{"compound": "C10H10Ag3N3O12S2", "space_group": "Pc, No. 7", "method": "r2SCAN+rVV10", "bulk modulus B_0 [GPa]": 28}
{"compound": "Al5N2PSbAs", "space_group": "Cm", "method": "r²SCAN", "remark": "doubtful: it relaxed to a cell whose proportions differ from the given one's by over 8%", "bulk modulus B_0 [GPa]": 76}